Calculated properties

Q: What does r2SCAN give for rhombohedral Fe2Ni7O16Si3 (R3m)?
A: The formation energy per atom is -1.85 eV/atom.

Task: estimate the r2SCAN+rVV10 result for PtVS4 (P1).
Answer: formation energy per atom -0.68 eV/atom